r2SCAN+U gives tetragonal Cr$_{2}$VO$_{5}$ (space group I4$_{1}$/amd, No. 141) an E$_{VBM}$ − E$_{VBM}$(opposite spin) of 2.62 eV and an energy separation between the spin-up and spin-down conduction band minima of 0.53 eV.